PBEsol+DMFT at 600 K with a fixed double counting run on ScTi3N4 in Cmmm finished: magnetic ions' share of the states at the poorer edge of the gap by DMFT, taken as 0 if there is no gap or a wide band sets it = 0.00 %, electronic heat capacity coefficient by DMFT = 8.96 mJ/(mol K²)
DFT (r2SCAN) run on Ba2Pd4Sn3Sb in P-4m2, No. 115 finished: energy above hull = 18 meV/atom, cohesive energy = 4.05 eV/atom, states at Fermi level = 0.53 per eV per atom, unenhanced Sommerfeld coefficient = 12.5 mJ/(mol K²), density = 7.94 g/cm³, formation energy with spin-orbit coupling = -0.769 eV/atom